{"compound": "Pt2LaSr", "space_group": "Amm2, #38", "method": "DFT-r2SCAN", "energy above hull [meV/atom]": 34, "cohesive energy [eV/atom]": 5.35, "states at Fermi level [per eV per atom]": 0.54, "unenhanced Sommerfeld coefficient [mJ/(mol K²)]": 5.08, "density [g/cm³]": 9.97, "formation energy with spin-orbit coupling [eV/atom]": -1.020}
{"compound": "Sn3Ga3Mg8", "space_group": "P-1, #2", "method": "DFT-r2SCAN", "energy above hull [meV/atom]": 161, "cohesive energy [eV/atom]": 2.35, "states at Fermi level [per eV per atom]": 0.37, "unenhanced Sommerfeld coefficient [mJ/(mol K²)]": 12.2, "density [g/cm³]": 4.21, "formation energy with spin-orbit coupling [eV/atom]": -0.063}
{"compound": "Ga2AuPdCa", "space_group": "I-4m2, #119", "method": "DFT-r2SCAN", "energy above hull [meV/atom]": 68, "cohesive energy [eV/atom]": 3.72, "states at Fermi level [per eV per atom]": 0.40, "unenhanced Sommerfeld coefficient [mJ/(mol K²)]": 4.70, "density [g/cm³]": 8.17, "formation energy with spin-orbit coupling [eV/atom]": -0.668}
{"compound": "Ag2Au3Zn4", "space_group": "C2/m", "method": "DFT-r2SCAN", "energy above hull [meV/atom]": 15, "cohesive energy [eV/atom]": 2.60, "states at Fermi level [per eV per atom]": 0.25, "unenhanced Sommerfeld coefficient [mJ/(mol K²)]": 5.31, "density [g/cm³]": 12.45, "formation energy with spin-orbit coupling [eV/atom]": -0.169}
{"compound": "Nb12InSb3", "space_group": "Pmmm", "method": "DFT-r2SCAN", "energy above hull [meV/atom]": 14, "cohesive energy [eV/atom]": 5.73, "states at Fermi level [per eV per atom]": 1.06, "unenhanced Sommerfeld coefficient [mJ/(mol K²)]": 40.0, "density [g/cm³]": 8.95, "formation energy with spin-orbit coupling [eV/atom]": -0.280}
{"compound": "SnAu4Sb", "space_group": "F-43m, #216", "method": "DFT-r2SCAN", "energy above hull [meV/atom]": 148, "cohesive energy [eV/atom]": 3.16, "states at Fermi level [per eV per atom]": 0.29, "unenhanced Sommerfeld coefficient [mJ/(mol K²)]": 4.08, "density [g/cm³]": 13.64, "formation energy with spin-orbit coupling [eV/atom]": 0.099}
{"compound": "Mo4NbHf", "space_group": "F-43m, #216", "method": "DFT-r2SCAN", "energy above hull [meV/atom]": 83, "cohesive energy [eV/atom]": 5.94, "states at Fermi level [per eV per atom]": 0.56, "unenhanced Sommerfeld coefficient [mJ/(mol K²)]": 7.92, "density [g/cm³]": 10.35, "formation energy with spin-orbit coupling [eV/atom]": -0.058}
{"compound": "Cu2Sc5Te", "space_group": "I4/mcm, #140", "method": "DFT-r2SCAN", "energy above hull [meV/atom]": 2, "cohesive energy [eV/atom]": 4.27, "states at Fermi level [per eV per atom]": 0.42, "unenhanced Sommerfeld coefficient [mJ/(mol K²)]": 7.92, "density [g/cm³]": 4.86, "formation energy with spin-orbit coupling [eV/atom]": -0.489}
{"compound": "Sc2MoAl3", "space_group": "R-3m", "method": "DFT-r2SCAN", "energy above hull [meV/atom]": 0.0, "cohesive energy [eV/atom]": 4.54, "states at Fermi level [per eV per atom]": 0.52, "unenhanced Sommerfeld coefficient [mJ/(mol K²)]": 7.32, "density [g/cm³]": 4.08}
{"compound": "Pa2CuRbS5", "space_group": "I4/mcm, #140", "method": "DFT-r2SCAN", "energy above hull [meV/atom]": 46, "cohesive energy [eV/atom]": 5.20, "states at Fermi level [per eV per atom]": 0.19, "unenhanced Sommerfeld coefficient [mJ/(mol K²)]": 4.14, "density [g/cm³]": 6.38, "formation energy with spin-orbit coupling [eV/atom]": -1.627}
{"compound": "ordered Zr0.8Ti0.2Ru", "space_group": "P4/mmm, #123", "method": "DFT-r2SCAN", "energy above hull [meV/atom]": 26, "cohesive energy [eV/atom]": 6.61, "states at Fermi level [per eV per atom]": 0.26, "unenhanced Sommerfeld coefficient [mJ/(mol K²)]": 1.22, "density [g/cm³]": 9.11}
{"compound": "In3NiSr", "space_group": "Pnma, #62", "method": "DFT-r2SCAN", "energy above hull [meV/atom]": 66, "cohesive energy [eV/atom]": 3.12, "states at Fermi level [per eV per atom]": 0.38, "unenhanced Sommerfeld coefficient [mJ/(mol K²)]": 4.55, "density [g/cm³]": 6.92}
{"compound": "Al7Mg12Ca2", "space_group": "P-3, #147", "method": "DFT-r2SCAN", "energy above hull [meV/atom]": 66, "cohesive energy [eV/atom]": 2.42, "states at Fermi level [per eV per atom]": 0.36, "unenhanced Sommerfeld coefficient [mJ/(mol K²)]": 17.8, "density [g/cm³]": 2.05}
{"compound": "Rh3As2", "space_group": "P21/m", "method": "DFT-r2SCAN", "energy above hull [meV/atom]": 91, "cohesive energy [eV/atom]": 4.85, "states at Fermi level [per eV per atom]": 0.40, "unenhanced Sommerfeld coefficient [mJ/(mol K²)]": 4.75, "density [g/cm³]": 8.65}
{"compound": "PdPtBi4", "space_group": "P21/c", "method": "r²SCAN+rVV10", "energy above hull [meV/atom]": 15, "cohesive energy [eV/atom]": 3.69, "states at Fermi level [per eV per atom]": 0.32, "unenhanced Sommerfeld coefficient [mJ/(mol K²)]": 4.62, "density [g/cm³]": 12.35, "formation energy with spin-orbit coupling [eV/atom]": -0.178}
{"compound": "AuBaSb3", "space_group": "P21/m, #11", "method": "r²SCAN+rVV10", "energy above hull [meV/atom]": 88, "cohesive energy [eV/atom]": 3.43, "states at Fermi level [per eV per atom]": 0.36, "unenhanced Sommerfeld coefficient [mJ/(mol K²)]": 4.20, "density [g/cm³]": 7.94, "formation energy with spin-orbit coupling [eV/atom]": -0.552}
{"compound": "Zr6P5", "space_group": "C2/m", "method": "DFT-r2SCAN", "energy above hull [meV/atom]": 63, "cohesive energy [eV/atom]": 6.06, "states at Fermi level [per eV per atom]": 0.48, "unenhanced Sommerfeld coefficient [mJ/(mol K²)]": 12.5, "density [g/cm³]": 5.38}
{"compound": "Ni5Co2Fe2", "space_group": "C2/m, #12", "method": "DFT-r2SCAN", "energy above hull [meV/atom]": 67, "cohesive energy [eV/atom]": 4.72, "states at Fermi level [per eV per atom]": 0.76, "unenhanced Sommerfeld coefficient [mJ/(mol K²)]": 16.20, "density [g/cm³]": 8.86}
{"compound": "FeCo2Zn", "space_group": "P4/mmm", "method": "DFT-r2SCAN", "energy above hull [meV/atom]": 57, "cohesive energy [eV/atom]": 3.98, "states at Fermi level [per eV per atom]": 0.44, "unenhanced Sommerfeld coefficient [mJ/(mol K²)]": 4.16, "density [g/cm³]": 8.58}
{"compound": "Bi2MnSr", "space_group": "I4/mmm, #139", "method": "r²SCAN+rVV10", "energy above hull [meV/atom]": 12, "cohesive energy [eV/atom]": 3.22, "states at Fermi level [per eV per atom]": 0.19, "unenhanced Sommerfeld coefficient [mJ/(mol K²)]": 1.76, "density [g/cm³]": 7.78, "formation energy with spin-orbit coupling [eV/atom]": -0.578}
{"compound": "CuPd2Hf3", "space_group": "P4/mmm, #123", "method": "DFT-r2SCAN", "energy above hull [meV/atom]": 95, "cohesive energy [eV/atom]": 5.63, "states at Fermi level [per eV per atom]": 0.89, "unenhanced Sommerfeld coefficient [mJ/(mol K²)]": 12.60, "density [g/cm³]": 12.77, "formation energy with spin-orbit coupling [eV/atom]": -0.437}
{"compound": "Pd2BaSi", "space_group": "R-3m, #166", "method": "DFT-r2SCAN", "energy above hull [meV/atom]": 42, "cohesive energy [eV/atom]": 4.44, "states at Fermi level [per eV per atom]": 0.54, "unenhanced Sommerfeld coefficient [mJ/(mol K²)]": 5.08, "density [g/cm³]": 6.93}
{"compound": "Zn2CuPd", "space_group": "P4/mmm, #123", "method": "DFT-r2SCAN", "energy above hull [meV/atom]": 22, "cohesive energy [eV/atom]": 3.07, "states at Fermi level [per eV per atom]": 0.31, "unenhanced Sommerfeld coefficient [mJ/(mol K²)]": 2.92, "density [g/cm³]": 9.44}
{"compound": "Ni4V3P4", "space_group": "Pm, #6", "method": "DFT-r2SCAN", "energy above hull [meV/atom]": 5, "cohesive energy [eV/atom]": 4.97, "states at Fermi level [per eV per atom]": 0.33, "unenhanced Sommerfeld coefficient [mJ/(mol K²)]": 8.7, "density [g/cm³]": 6.25}